Task: estimate the r²SCAN+U result for SrCoO3 in C2/c.
Answer: electron effective mass 17.00 m_e

Q: What does r²SCAN+U+rVV10 give for MgV2I6 in C2/m?
A: The electron effective mass is 2.00 m_e.

Q: What does r2SCAN give for Ba2RuTlO6 in Fm-3m (remark: not the ground state; doubtful: the gap is so narrow that the bands may be inverted)?
A: The electron effective mass is 0.23 m_e.

Task: estimate the r2SCAN result for SrTi2O5 in Cmcm.
Answer: electron effective mass 2.10 m_e

Q: What does r2SCAN give for PbHgS2 in P3m1?
A: The electron effective mass is 0.20 m_e.

Q: What does r²SCAN+U+rVV10 give for CsZnVCl6 in C2?
A: The electron effective mass is 26.00 m_e.

Q: What does r²SCAN+rVV10 give for RaAc2MnS5 in I4/mcm?
A: The electron effective mass is 0.56 m_e.

Task: estimate the r2SCAN result for hexagonal Y2O2S in P-3m1.
Answer: electron effective mass 0.70 m_e